Computed values

VPd7 (I4/mmm) by rVV10 -> density of states N(E) averaged over approximately EF ± 0.2 eV 1.051 states/eV per atom
VP4 (C2/c), interstitial O by r²SCAN -> binding energy Eb of one inserted O atom 1.40 eV, ΔV_rel(O_i) 13.8 Å³, net spin moment change of the simulation cell after inserting one oxygen atom 0.00 μB
SrBi₃ (C2/m, monoclinic) by r2SCAN+rVV10 -> unscreened free-carrier plasma energy ħω_p 3.07 eV, unscreened plasma energy (minimum over polarisation directions) 1.82 eV, energy of the lowest-lying plasmon 12.15 eV, solar absorptance of an opaque sample 45 %, visible light transmittance of a 10 nm film 18 %, width of the energy range where the principal components of Re ε differ in sign 0.00 eV
Li₂SiSeO₆ (R3, rhombohedral), at the lattice parameters of Li₂SiTeO₆ by MS2 -> average electron effective mass 0.71 m_0
zinc-blende InP, Sn(P) center by r2SCAN+rVV10 with HSE06 band edges -> number of unpaired electrons (q = 0) 1, number of unpaired electrons (q = -1) 0.00
Sr₂CaNbO₆ (P2₁/c, monoclinic) by r²SCAN -> μ0M 0.081 T, spin polarization at EF -100 %
LuFeTeO₆ (P3̄1c, trigonal) by r2SCAN+U -> modulus of the Fe atomic spin moment with SO coupling 4.02 μB
CaYO(BO₃) (Pnma, orthorhombic), (110)-oriented surface by r²SCAN -> surface energy per unit area 0.91 J m-2
Ag₂HfF₆ (P6̄2m, hexagonal), S(F) center, 3g (0.66, 0, 0.5) by r2SCAN with HSE06 band edges -> emission bandwidth at 300 K for hole capture by a center of charge -1 0.48 eV
Cd₃Hg₂Zn₃S₈ (P3m1, trigonal), under biaxial strain of -3% in the (0001) plane, other dimensions fixed by r2SCAN0 -> calculated Eg 2.57 eV
Rb3InI4 (Cmmm) by r2SCAN+rVV10 shifted to the HSE06 gap -> refractive index n (λ → ∞) 1.88, high-frequency dielectric constant ε∞ 3.53, real part of the complex refractive index at 589 nm 1.95, optical birefringence (λ → ∞) 0.008, Δn at 589 nm 0.009, Abbe number Vd 15
RbGd2CuS4 (Cmcm), at 600 K by r²SCAN -> 50% thermal conductivity accumulation frequency at 100 nm grain size 51 cm^-1, 90% thermal conductivity accumulation frequency at 100 nm grain size 99 cm^-1